Calculated properties

Fe6CuInH2 in Fm-3m / DFT (r2SCAN) / V/N: 10.6 Å³ per atom